DFT results

Within r2SCAN's bands fitted to HSE06's (with spin-orbit coupling), monoclinic V2O5 (Cc) (temperature: 900, bands: hse06, carriers: electrons, doping: 19) is found to have an E_CBM − E_VBM of the bands used (HSE06+SOC) of 2.96 eV.